According to r²SCAN+U, DyMnO3 [Pnma] has an isochoric specific heat at 298 K of 0.369 J/(g K). According to r2SCAN meta-GGA, Sc2TaB6 [P6/mmm] has a states at the Fermi level of 0.17 per eV per atom. At the r2SCAN meta-GGA level, the Y<sub>3</sub>Ge<sub>5</sub>/AlGaAs<sub>2</sub>(001) metal-semiconductor junction shows an interface energy of -0.149 J/m². According to r²SCAN+rVV10, hexagonal CdS(10-10)/tetragonal BaTiO<sub>3</sub>(100) has a work of separation of 0.72 J/m², a shortest distance across of 2.22 Å and an interface dipole of 0.85 eV. At the r2SCAN meta-GGA level, LaAu<sub>4</sub>ZnAl<sub>2</sub> [R-3m] shows an elastic constant (C11) of 175 GPa, an elastic constant (C12) of 88.2 GPa, an elastic constant (C13) of 78.7 GPa, an elastic constant (C33) of 131 GPa, an elastic constant (C44) of 34.5 GPa and an elastic constant (C14) of -16.4 GPa. According to r2SCAN meta-GGA, MgZrZn<sub>6</sub> [Amm2] has an energy of formation of -0.19 eV/atom. At the r²SCAN with spin–orbit coupling level, CB electrons in LiReO<sub>2</sub>F<sub>4</sub> [P-42<sub>1</sub>m] (remark: The electrons are so heavy that they may hop rather than move in bands, which the calculation assumes) shows a Seebeck coefficient at 300 K (doping 1e+18 per cm³) of -830 μV/K, a Seebeck coefficient at 300 K (doping 1e+19 per cm³) of -632 μV/K, a Seebeck coefficient at 300 K (doping 1e+20 per cm³) of -433 μV/K and a Seebeck coefficient at 300 K (doping 1e+21 per cm³) of -234 μV/K. According to r2SCAN meta-GGA, TlTiSbO<sub>6</sub> [P312] has a mean Bader charge (Tl) of 1.77 e, a mean Bader charge (Ti) of 2.36 e, a mean Bader charge (Sb) of 3.07 e and a mean Bader charge (O) of -1.20 e. At the HSE06 hybrid DFT level, Sr<sub>9</sub>LaPd<sub>4</sub>In<sub>2</sub> [P1] (middle pair) (remark: doubtful: it includes the strain energy of another functional's geometry) shows an interaction energy of the pair (negative for attraction) of 0.046 eV. According to r2SCAN meta-GGA, YSbSe<sub>3</sub> [P2<sub>1</sub>/m] has a calculated band gap of 1.11 eV. According to PET-OMAD-S (machine-learned potential), Sc substituting for Y in Y2Pd9Te [P4/mmm] (1 in 4) has a substitution energy of 0.02 eV. According to r2SCAN meta-GGA, MgSb<sub>2</sub>O<sub>4</sub> [P4<sub>2</sub>/mbc] has a vibrational free energy (50 K) of 63 meV/atom, a vibrational free energy (100 K) of 60 meV/atom, a vibrational free energy (200 K) of 49 meV/atom, a vibrational free energy (298 K) of 31 meV/atom, a vibrational free energy (600 K) of -64 meV/atom and a vibrational free energy (1000 K) of -244 meV/atom.